Bi2PdMn2 (Imm2) | r²SCAN+rVV10 | magnetic moment: 8.44 μB per formula unit
FeCrO3 (R-3) | r²SCAN+U | magnetic moment: 2.0 μB per formula unit
Li3Ti2V3O10 (P-1) | r²SCAN+U | magnetic moment: 0.00 μB per formula unit
HoB2 (P6/mmm) | WC (remark: other calculations of this phase find no net moment) | magnetic moment: 3.82 μB per formula unit
ScLaC2 (P2/m) | r²SCAN+rVV10 | magnetic moment: 0.00 μB per formula unit
rock salt europium(II) sulfide (Fm-3m) | r²SCAN+D3 | magnetic moment: 6.99 μB per formula unit
InBiSe2 (R-3m) | r²SCAN+rVV10 | magnetic moment: 0.00 μB per formula unit
CrUC2 (Pnma) | r2SCAN meta-GGA | magnetic moment: 0.00 μB per formula unit
MoKOF2 (P4/mmm) | r2SCAN meta-GGA | magnetic moment: 0.00 μB per formula unit
Ag4CoFePd6 (I4/mmm) | GAM (remark: not the ground state) | magnetic moment: 6.35 μB per formula unit
ZnFeIr2 (Fm-3m) | DFT-LDA | magnetic moment: 4.02 μB per formula unit
Na2Ta3Se6 (P-62m) | DFT (PBE) | magnetic moment: 0.00 μB per formula unit
NiCoMg (Amm2) | r²SCAN+rVV10 | magnetic moment: 2.0 μB per formula unit
CaMg2P2 (P-3m1) | r2SCAN meta-GGA | magnetic moment: 0.00 μB per formula unit
Ra2PbO4 (Pbam) | r2SCAN meta-GGA | magnetic moment: 0.00 μB per formula unit
Cd(NO3)(OH)·H2O (Pbca) | r²SCAN+rVV10 | magnetic moment: 0.00 μB per formula unit
Pt6MnTi5 (Immm) | r²SCAN+rVV10 | magnetic moment: 6.57 μB per formula unit
Mn3RbF12 (I4/m) | PBE+U (remark: another spin order may be lower) | magnetic moment: 10.00 μB per formula unit
Fe2As (diiron arsenide) (P4/nmm) | AM05 (remark: in its own antiferromagnetic order) | magnetic moment: 0.00 μB per formula unit
MoO2 (molybdenum dioxide) (Pnma) | HSE06 hybrid DFT | magnetic moment: 0.00 μB per formula unit
ThIBr3 (C2/m) | HSE06+D3 | magnetic moment: 0.00 μB per formula unit
AgK2AsSe4 (Fddd) | DFT (PBE) | magnetic moment: 0.00 μB per formula unit
Co7Mn3Dy2 (P-6m2) | r2SCAN meta-GGA (remark: 4f moments left out) | magnetic moment: 20.6 μB per formula unit
ThScNa3O5 (Cm) | r2SCAN meta-GGA | magnetic moment: 0.00 μB per formula unit